compound & space group & system & theory & largest Y–ligand distance in the first coordination shell [angstrom] & average lateral strain [%] \\
\hline
YNiAl3 & No. 62 & uniaxial [010] strain of +0.75% & r²SCAN & 3.329 & -0.158 \\